First-principles data

RbVO3 [Pbcm] / r2SCAN meta-GGA / volume of the conventional unit cell (20 atoms): 344.0 Å³